First-principles data

- orthorhombic KGe3AsP2 (space group Pmc21, orthorhombic): r2SCAN+rVV10 volume of the unit cell 357.1 Å³, number of formula units Z 2
- Y2Co2IrRh (space group C2/m): MACE-MPA-0 (machine-learned potential) (remark: not the ground state) unit cell volume 203.2 Å³, number of atoms in the cell 12, volume per atom 16.93 Å³
- CsAuTe (space group Pmma): r2SCAN+rVV10 volume of the unit cell (6 atoms) 233.3 Å³
- Hf3NiRh2 (space group P4/mmm): r²SCAN volume of the conventional unit cell (Z = 1) 101.1 Å³
- PdPt14As (space group Amm2): r²SCAN cell volume (32 atoms) 496.3 Å³
- tetragonal V6WNb (space group P4/mmm, tetragonal): SevenNet-l3i5 (machine-learned potential) conventional cell volume (8 atoms) 113.8 Å³
- monoclinic K2CO3 (space group C2/c, monoclinic): r²SCAN unit-cell volume 483.4 Å³, number of formula units Z 4
- Na2CdGeO4 (space group Pmn21): r²SCAN volume of the unit cell 230.9 Å³, number of formula units Z 2